Computed values

DFT-HSE06 predicts that LaTeO4F (C2/m) has a shortest distance between two atoms of 1.789 Å.